DFT results

[HSEsol] AgHg2InTe4 [I-4]: energy of formation = -0.32 eV/atom